Calculated properties

Q: What does r2SCAN give for V5Si2B [I4/mcm] (remark: the magnetic order is undecided)?
A: The largest atomic moment is 0.17 μB, the magnetisation is 0.00 T, the size of the spin polarisation at Fermi level is 0.00 % and the lead of parallel spins over the best other order is -1 meV per magnetic atom.

Task: estimate the r²SCAN+rVV10 result for C12H16N4NiO4S [C2/c].
Answer: magnetisation 0.066 T